DFT results

rev-vdW-DF2 predicts that Ge2BiGaTe5 [R3m, no. 160] has a conventional cell volume (hexagonal axes, 27 atoms) of 795.8 Å³.
r2SCAN+U predicts that NiSb2O6 [P42/mnm, no. 136] has a conventional cell volume (Z = 2) of 201.1 Å³ and a volume per atom of 11.17 Å³.
LDA gives WAl4 [I4/m] a conventional cell volume (10 atoms) of 148.4 Å³.
HSE06+D3(BJ) gives AuGaSSe [P63mc, no. 186] a conventional cell volume (Z = 2) of 169.8 Å³.